First-principles data

BaIn<sub>2</sub>Sb<sub>2</sub> (R3m, rhombohedral); r²SCAN+rVV10; net magnetic moment 0.0 μB per atom
LaZnPO (R-3m, rhombohedral); DFT (PBE); net magnetic moment 0.0 μB per atom
MoZn2 (Fd-3m); DFT (r2SCAN); net magnetic moment 0.0 μB per atom
NaZnSn (P4/nmm); DFT (PBE); net magnetic moment 0.0 μB per atom
Ca<sub>2</sub>O(OH)<sub>2</sub> (P-3m1, trigonal); r²SCAN+rVV10; net magnetic moment 0.0 μB per atom
Li<sub>5</sub>Sr<sub>2</sub>Sb<sub>4</sub> (Immm, orthorhombic); r²SCAN+rVV10; net magnetic moment 0.0 μB per atom
Al2W2TeO12 (Cmm2); DFT (r2SCAN); net magnetic moment 0.0 μB per atom
LuCrO4 (I41/a); DFT (r2SCAN); net magnetic moment 0.0 μB per atom
Li<sub>4</sub>Mo<sub>3</sub>O<sub>8</sub> (R3m, rhombohedral); r²SCAN+U; net magnetic moment 0.0 μB per atom
Hf<sub>3</sub>Ti<sub>5</sub>Ga<sub>2</sub>Al<sub>2</sub> (P-3m1, trigonal); DFT (r2SCAN); net magnetic moment 0.0 μB per atom
Li<sub>2</sub>Mn<sub>3</sub>GaO<sub>8</sub> (C2/m, monoclinic); r²SCAN+U; net magnetic moment 0.0 μB per atom
TiO(SeO4) (Pnma); r²SCAN+rVV10; net magnetic moment 0.0 μB per atom
manganese orthogermanate (I-42m, tetragonal); r²SCAN+U; net magnetic moment 0.0 μB per atom
NaHg (Cmmm, orthorhombic); DFT (PBEsol); net magnetic moment 0.0 μB per atom
CdBeSi<sub>2</sub>O<sub>6</sub> (C222, orthorhombic); DFT (r2SCAN); net magnetic moment 0.0 μB per atom
potassium osmate (Amm2, orthorhombic); DFT (r2SCAN); net magnetic moment 0.0 μB per atom